Simulation summary

[DFT-r2SCAN] Mn2Co3Al in P-3m1 (remark: the magnetic order is undecided): maximum local magnetic moment = 2.91 Bohr magnetons, volume magnetization μ0M = 1.37 T, magnitude of the spin polarisation of the Fermi-level density of states = 86 %, FM stabilisation energy against the most favourable competing order = 1 meV per magnetic atom
[DFT-HSE06] ordered Sr0.5Ca1.5MgIrO6 in Pn-3: computed band gap = 1.5 eV
[r²SCAN with spin–orbit coupling] VFeCoZn in F-43m: Co orbital magnetic moment (spin quantization axis along c) = 0.054 Bohr magnetons, orbital moment of Co for a-axis magnetisation = 0.053 Bohr magnetons
[HSE06 with spin–orbit coupling] BaCu4S3 in Cmcm, holes: maximum PF/τ at 300 K = 5.1 ×10¹⁰ W/(m K² s), maximum PF/τ at 600 K = 13 ×10¹⁰ W/(m K² s), maximum PF/τ at 900 K = 23 ×10¹⁰ W/(m K² s)
[r²SCAN with HSE06 band edges] Ruddlesden–Popper Ba3Zr2O7, vacancy on the O sublattice, 2b position, fractional coordinates 0, 0, 0.5 (remark: further charges may be stable): ZPL (h⁺ capture at q = +1) = 3.47 eV, reorganization energy for hole capture by the q = +1 defect = 0.91 eV, mean phonon energy of the q → q + 1 hole-capture transition with q = +1 = 54 meV, lower bound to the Huang-Rhys S factor for hole capture at a centre in charge state +1 = 17.0, classical hole capture barrier (q = +1) = 1.80 eV, PL peak position for radiative hole capture by the +1 charge state = 2.56 eV
[DFT-r2SCAN] K3Ac3NpO8 in R-3m: hull distance = 69 meV/atom, atomization energy per atom = 5.61 eV per atom, ρ = 6.22 g/cc, SOC-corrected formation energy = -2.924 eV per atom
[DFT-HSE06] InGaZnO4 in P2/m, pair made of a vacancy on the Ga sublattice and a Zn-on-Ga antisite defect, ordered mixed crystal (remark: Zn_Ga–v_Ga(-4) may not be converged): net spin magnetic moment ms at defect charge -4 = 0 Bohr magnetons
[r²SCAN+rVV10] HgTcO4F in C2/m: electric field gradient Vzz at Tc = 3.25 ×10²¹ V/m², unsigned quadrupole coupling constant (QCC) of Tc = 10.2 MHz, frequency of the uppermost Tc NQR line = 1.68 MHz, electric field gradient Vzz at F = 10.9 ×10²¹ V/m², electric field gradient asymmetry η at the fluorine nucleus = 0.71
[DFT-r2SCAN] NiRhZnIn in Pmmm: absorption cross section per particle volume (C_abs/V) for a small sphere immersed in water, 400 to 700 nm = 24 μm²/μm³, absorption cross section per particle volume (C_abs/V) for a small sphere immersed in water, 700 to 1350 nm = 5.6 μm²/μm³
[AFQMC on cohesion (with the RPA's size correction)] Ba2MgF6 in I4/mmm: E_coh (AFQMC) = 5.227 eV per atom, relative correlation contribution to the cohesive energy = 24 %
[TASK] Pb4AsI5 in C2/m: electron band mass = 0.24 mₑ
[DFT-r2SCAN] ordered Ba0.5Ca0.5MgGe in P-3m1, T = 300 K: frequency below which phonons contribute 50% of κL = 45 cm-1, frequency below which phonons contribute 90% of κL = 149 cm-1